First-principles data

When Ba3In2Al (P21/c) is calculated with r²SCAN, the plasma frequency is 1.14 eV, the rms Fermi velocity is 1.83 ×10⁵ m/s, the resistivity times mean free path is 74.4 ×10⁻¹⁶ Ω m², the lowest plasma frequency is 1.05 eV, the highest plasma frequency is 1.28 eV and the resistivity times mean free path along best axis is 58.8 ×10⁻¹⁶ Ω m². We ran r2SCAN+rVV10 with HSE06 band edges on palladium(110) deposited on tin dioxide (110) (remark: this method failed a lab check: a barrier's change between two metals on one substrate) and found that its electron barrier is 0.0236 eV and its hole barrier is 2.83 eV.